Calculated properties

We ran r²SCAN on TiIr₃Ga₂ in Cmmm and found that its D(E_F) is 0.35 per eV per atom. When Li4RhIrGa2 in P-4m2 is calculated with r²SCAN, the ε′(633 nm) is -10 and the ε″(633 nm) is 16.